[DFT (r2SCAN)] lithium zinc arsenide (#129): unit cell volume (Z = 2) = 104.3 Å³
[BEEF-vdW] alpha-silver gallate (#166): unit cell volume (hexagonal axes) = 152.4 Å³, number of atoms in the cell = 12